DFT results

With r2SCAN+rVV10, we obtain for Ra2Cu2PuSe5 [No. 12] a magnetic moment of 0.0 μB/atom.